DFT results

Compound  Symmetry  System  Theory  Remark  ΔHf (EF = E_VBM + Eg/2) [eV]
monoclinic As2Te3  -  Se-for-As substitution (Se_As), site 4i at 0.12 0 0.44, in the growth that favours it most  r2SCAN+rVV10 with HSE06 band edges  further charges may be stable  0.92
Sr2ZnMoO6  I4/m  Li on Zn's site, in the growth that favours it most  r2SCAN with HSE06 band edges  -  0.02
CdInSbTe  R3m  Cd on In's site, in the growth that favours it most  r2SCAN+rVV10 with HSE06 band edges  -  0.34
CuAlTeSe  Cc  H at an interstitial site (H_i), in the growth that favours it most  r2SCAN with HSE06 band edges  further charges may be stable  1.55